| compound | space group | case | method | remark | result |
|---|---|---|---|---|---|
| Ag3 Bi2 Sn1 Te6 | No. 12 | - | r2SCAN+rVV10 | - | ρλ along the worst axis 52.8 ×10⁻¹⁶ Ω m² |
| ordered In0.75Ga0.25S | No. 156 | - | rev-vdW-DF2 | - | mean atomic volume 25.3 Å³ per atom |
| Al2BiSb | I-42d | - | r2SCAN+rVV10 with HSE06 band edges | - | p-type pinning energy E_pin(p) − E_VBM -0.43 eV; depth of the n-type pinning level below EC -0.06 eV |
| Cd1 La2 O9 Ti2 Zn1 | No. 14 | - | HSE06 | - | low-frequency dielectric constant 52.0 |
| S2 Se2 Sn1 Zr1 | No. 156 | - | GW (G0W0@PBE) | - | computed Eg (direct) 1.954 eV |
| antiperovskite Sr3SnO | Pm-3m | holes | HSE06 with spin–orbit coupling | - | maximum PF/τ at 300 K 2.2 ×10¹⁰ W/(m K² s); maximum PF/τ at 600 K 8.7 ×10¹⁰ W/(m K² s); maximum PF/τ at 900 K 19 ×10¹⁰ W/(m K² s) |
| SnGeS2 | P21/m | - | HSE06 | - | computed band gap 1.15 eV |
| Al1 Cu2 Ge1 Y1 | No. 107 | - | r²SCAN | - | ε′(633 nm) -0.90; imaginary dielectric function ε2(633 nm) 14 |
| tetragonal VNi3(112) with a monoclinic TaTe2(20-1) overlayer | - | - | r2SCAN+rVV10 | - | work of separation per unit area 1.65 J m⁻²; shortest interatomic distance across the interface 2.40 Å; contact potential difference Φ(film) − Φ(substrate) -0.24 eV |
| Mg4 O5 V1 | No. 12 | temperature: 300, grain: 50 | Boltzmann equation in r2SCAN+U | without scattering by spins | κl,avg (300 K, phonon BTE, r2SCAN+U) 28.54 W/m·K; smallest principal value of the lattice thermal conductivity tensor at 300 K from the Boltzmann transport equation with r²SCAN+U 21.40 W/m·K; average lattice thermal conductivity at 300 K for a grain size of 50 nm (r2SCAN+U) 14.0 W/m·K |
| Cl6 In2 Mn1 V1 | No. 2 | - | r2SCAN+U | - | unsigned quadrupole coupling constant (QCC) of In 31.8 MHz; highest zero-field quadrupole resonance frequency of the In nuclei 5.31 MHz; electric field gradient (EFG) Vzz at vanadium nuclei 0.38 ×10²¹ V/m²; asymmetry parameter η of the V EFG tensor 0.06; unsigned quadrupole coupling constant (QCC) of V 0.475 MHz; highest zero-field quadrupole resonance frequency of the V nuclei 0.102 MHz |
| Ni2 Si3 | No. 139 | - | PBEsol | - | lowest optical-branch frequency at the BZ center (negative for an imaginary mode) 146.2 cm⁻¹ |
| Ga1 I1 Se1 | No. 29 | - | r2SCAN+rVV10 shifted to the HSE06 gap | - | direct-transition absorption onset at α = 1 × 10⁴ cm⁻¹ 2.97 eV; computed optical absorption onset relative to Eg 0.04 eV; direct-transition absorption onset at α = 10 × 10⁴ cm⁻¹ 3.34 eV; coefficient of direct absorption for 589 nm light 0.00 per μm; theoretical maximum power conversion efficiency of a 0.5 μm thick solar cell from direct absorption 4.9 % |
| Cu1 Se2 Y1 | No. 10 | As dopant on a Se site (As_Se), Wyck. 2n, x/a = 0.26, y/b = 0.5, z/c = 0.17 | HSE06 | - | ε(0/-1) − Ev 0.45 eV; Ec − ε(0/-1) 1.16 eV |
| Sc2Ti2O7 | Fd-3m | - | r²SCAN | - | mass density 4.20 g/cm^3; cohesive energy Ec 6.88 eV/atom |
| Cd1 Ga1 S1 Sb1 | No. 160 | - | derived from AMSET without the carriers' screening of phonons (r2SCAN's bands fitted to HSE06's, with spin-orbit coupling), and from the phonons' Boltzmann equation (r2SCAN+rVV10) | - | ZT_max (n-type, T = 600 K, κph scaled from 300 K) 0.080 |
| Ag2 Ca1 F8 Si1 | No. 10 | - | r²SCAN | has imaginary modes | largest imaginary phonon frequency -95 cm⁻¹; highest lattice vibrational frequency 828 cm⁻¹; frequency of the highest longitudinal optical (LO) mode at the Γ point 828 cm⁻¹ |
| Br1 H2 O6 Rb1 Se2 Zn1 | No. 13 | - | r²SCAN | - | band center of the strongest IR absorption 3137 cm⁻¹; integrated intensity of the strongest infrared absorption band 3882 km/mol; IR intensity summed over all modes 9045 km/mol; maximum polar-mode LO frequency ωLO 3188 cm⁻¹ |
| Cl2 F4 Sr3 | No. 38 | (100) face | r2SCAN+rVV10 | - | E_surf 0.60 J m⁻² |
| Ge1 Sn3 Y5 | No. 193 | - | r²SCAN | - | ρλ along the worst axis 58.5 ×10⁻¹⁶ Ω m² |
| O4 Sn1 Ti1 | No. 109 | - | GW (G0W0@r2SCAN) | - | computed Eg (direct) 3.66 eV; QP weight at the VBM 0.74; Z factor at the conduction band edge 0.75; computed electronic band gap Eg with SOC included 3.66 eV; computed direct band gap with SOC 3.66 eV |
| gallium(III) arsenate | No. 20 | at T = 300 K | r²SCAN | - | isochoric heat capacity Cv 1.98 MJ/(m³ K) |
| Mn3 S12 Sb4 Sm2 | No. 12 | - | PBEsol | 4f moments left out | spin magnetic moment of Mn 3.92 μB |
| LaFe2Al9 | P6/mmm | - | r²SCAN | The state that began with all its spins parallel has lost its moments, and lies 15 meV per spin above this order in r2SCAN, which is far less than parallel spins do in the model. So its spins don't follow the model, and none of these values can be relied on | Néel temperature TN 279 K; T_MFA 331 K; Weiss constant θ -83 K; bandwidth of the spin-wave dispersion 435 meV; lowest spin-wave speed c_min 120 km/s |